- CsKSiO3 (P-1): r2SCAN quadrupole coupling size (K) 2.76 MHz, highest NQR line (K) 1.42 MHz, field gradient Vzz (Si) 5.42 ×10²¹ V/m², field gradient's asymmetry (Si) 0.82
- NiCr3(OH)6Cl2 (R-3m): r²SCAN+U magnetisation 0.58 T
- ordered Mg0.5Zn0.5O (No. 129): PBEsol+U volume 9.6 Å³/atom
- Sc5Ti (Cmmm): r2SCAN shear modulus 26.9 GPa, Young's modulus 70.2 GPa, Poisson ratio 0.31, density 3.16 g/cm³, hydrostatic bulk modulus 60.4 GPa, universal anisotropy index 3.8
- F8 N1 O1 Sb1 (No. 1), no spin: r²SCAN+rVV10 volume 13.5 Å³/atom
- Ag2 La3 Pt7 (No. 166): r2SCAN mean Bader charge (La) 1.63 e, mean Bader charge (Pt) -0.68 e, mean Bader charge (Ag) -0.07 e
- O8 Sr2 Zr3 (No. 12), Sr vacancy, in the growth that favours it most: r²SCAN with HSE06 band edges formation energy with Fermi level at valence band top (charge +3) 1.16 eV, formation energy with Fermi level at valence band top (charge +1) 3.99 eV, formation energy with Fermi level at valence band top (charge 0) 5.29 eV, formation energy with Fermi level at valence band top (charge -1) 6.00 eV, formation energy with Fermi level at valence band top (charge -2) 7.54 eV
- Ag1 Au1 Cr2 Se4 (No. 187): r2SCAN sizes of spin moments (with spin-orbit coupling, Cr) 2.89 μB
- C7H4O3S (No. 14): r²SCAN + spin-orbit coupling valence spin splitting 0.00 meV, valence spin splitting coefficient α 0.00 eV Å, conduction spin splitting 0.00 meV, conduction spin splitting coefficient α 0.00 eV Å
- ferroelectric orthorhombic hafnia, Sr substitutional on Hf: PBE0 transition level above valence band (0/-2) 1.57 eV
- Ba2 S8 Sn3 (No. 12), at 600 K: r²SCAN+rVV10 lattice thermal conductivity (a) 1.1 W/(m K), lattice thermal conductivity (b) 1.1 W/(m K), lattice thermal conductivity (c) 1.5 W/(m K)
- Nb4AuIn (Cmmm): r2SCAN width of hyperbolic range 0.00 eV, mean interband ε2 from 800 to 2500 nm 41
- Pb5 Sn1 Te6 (No. 12): PBEsol lowest optical phonon at the zone centre (negative if imaginary) 34.69 cm⁻¹
- Cu8 O8 Pb1 Sr3 (No. 2): r²SCAN+U net magnetic moment 0.00 μB/atom
- CaIn2PbBr6 (R3), -3% uniaxial strain along [0001]: r2SCAN lowest optical phonon at the zone centre (negative if imaginary) 30.45 cm⁻¹, mean electronic relative permittivity 4.039, long-wavelength refractive index (mean over directions) 2.010, birefringence (extraordinary less ordinary index) -0.058
- Ir1 K2 O7 Sm2 (No. 167): r2SCAN field gradient Vzz (K) -3.59 ×10²¹ V/m², field gradient's asymmetry (K) 0.00, quadrupole coupling size (K) 5.24 MHz, highest NQR line (K) 2.62 MHz
- Al1 Ca3 P3 (No. 62): r2SCAN mean phonon frequency (Ca) 177 cm-1, mean phonon frequency (Al) 287 cm-1, mean phonon frequency (P) 241 cm-1
- F7 P1 Sn1 (No. 1), O substitutional on F, site 1a at 0.03 0.95 0.43: HSE06 transition level above valence band (+1/0) 1.31 eV, transition level below conduction band (+1/0) 4.93 eV, transition level above valence band (0/-1) 1.46 eV, transition level below conduction band (0/-1) 4.79 eV
- Nb1 Pt4 S1 Se9 (No. 156): rev-vdW-DF2 calculated band gap 0.00 eV
- O3 Y1 Zr1 (No. 5): r2SCAN energy above hull 87 meV/atom, cohesive energy 7.24 eV/atom, density 5.48 g/cm³
- K2 O2 Se1 Ti1 (No. 15): r2SCAN distance to the next valence band 0.33 eV
- Al3 Ga8 Sr3 (No. 71): r2SCAN interband ε2 (3 eV) 17, interband ε2 (5 eV) 4.6
- PbLaAgS2Se (Cmcm): HSE06 formation energy -1.17 eV/atom
- In2GaAlSb4 (Pm): PBEsol (remark: without LO-TO splitting) highest zone-center phonon frequency 303 cm-1
- Sr2InIO6 (C2/m): r2SCAN mean electron effective mass 0.40 m_e
- UFe3B2 (P6/mmm): r2SCAN reflectance (450 nm) 53 %, reflectance (550 nm) 54 %, reflectance (633 nm) 60 %, reflectance (650 nm) 60 %
- chalcopyrite zinc tin arsenide, Cu substitutional on Zn, 1 in 8: r²SCAN+rVV10 substitution energy 0.95 eV
- Au1 Bi3 Fe1 (No. 11): PET-OMat-S (machine-learned potential) bulk modulus 47 GPa
- C3H20Cl2N2O5Pt (No. 2): r²SCAN+rVV10 formation energy -0.61 eV/atom
- Ag3 Au2 In2 (No. 12): r2SCAN elastic constant (C46) 6.3 GPa
- Ba2 Cu1 Pt1 (No. 160), -2.25% biaxial strain in the (0001) plane: PBEsol density of states within about 0.2 eV of the Fermi level 0.972 states/eV per atom, mean Fermi velocity 2.792 10⁵ m/s, energy relative to the unstrained cell 9.166 meV/atom, mean in-plane stress, positive in tension -1.774 GPa
- Cd1 Na2 Pu1 Se4 (No. 10): r²SCAN+rVV10 band centre from the valence band top (filled shells, Se 4p) -1.77 eV